Compound; Space group; Case; Theory; Remark; Result; experimental value
C6H8I4Hg2N2; P-1; -; HSE12; -; computed electronic band gap 3.6 eV; -
KZnInCl4; P21/m; -; r2SCAN+rVV10; -; "bulk-to-shear modulus ratio 3.49; speed of longitudinal sound waves 2.72 km s⁻¹; shear wave velocity 1.24 km s⁻¹; average acoustic velocity 1.40 km s⁻¹; TD 138 K; κ_min 0.32 W/(m K)"; -
silver tantalate; R-3c; -; r2SCAN+rVV10; -; magnetization M 0.0 μB/atom; -
zinc blende magnesium monosulfide; -; (110) slab, atoms: as cut; r2SCAN+rVV10; -; "surface ionisation energy I at the semilocal level 5.73 eV; surface electron affinity (semilocal DFT) 1.61 eV"; -
h-boron nitride; -; -; r2SCAN+rVV10; -; "unit-cell edge length a 2.501 Å; lattice parameter c 6.526 Å"; a = 2.504, c = 6.666 Å (hexagonal (h-BN))
Nb4BaO5F; P4/mmm; -; r²SCAN; -; "absorption cross section per unit volume of a small sphere in water from 400 to 700 nm 19 μm²/μm³; absorption cross section per unit volume of a small sphere in water from 700 to 1350 nm 6.4 μm²/μm³"; -
PdMgSr; Pnma; -; PBEsol; without LO-TO splitting; top zone-centre optical mode 228 cm-1; -
samarium(III) oxyiodide; P4/nmm; -; r2SCAN+rVV10; -; "number of electrons in occupied 5d states per Sm atom 1.4; Sm 5d-band center vs. VBM (occupied states) -2.84 eV; number of electrons in occupied 2p states per O atom 4.8; O 2p-band center vs. VBM (occupied states) -2.54 eV; number of electrons in occupied 5p states per I atom 5.4; I 5p-band center vs. VBM (occupied states) -1.33 eV"; -
α-NaAlO2; R-3m; -; HSE06; -; computed electronic band gap 6.9 eV; -
non-crystalline GeAsS (atomic ratio Ge:As:S = 10:32:58); -; -; r2SCAN+rVV10; a learned potential made the glass; "harmonic heat capacity at 100 K 0.272 J/g·K; harmonic heat capacity at 150 K 0.353 J/g·K; harmonic heat capacity at 200 K 0.402 J/g·K; harmonic heat capacity at 250 K 0.431 J/g·K; harmonic heat capacity at 300 K 0.450 J/g·K; harmonic heat capacity at 400 K 0.471 J/g·K"; -
La2YHfP4; P2/m; -; r²SCAN; -; "spectral reflectance R(λ) at 450 nm 38 %; spectral reflectance R(λ) at 550 nm 36 %; spectral reflectance R(λ) at 633 nm 35 %; spectral reflectance R(λ) at 650 nm 34 %"; -
2H-tungsten(IV) selenide; P6_3/mmc; nickel replacing tungsten (Ni_{W}); r2SCAN+rVV10 with HSE06 band edges; further charges may be stable; "unpaired-spin count for q = +1 1; unpaired-spin count for q = -1 1"; -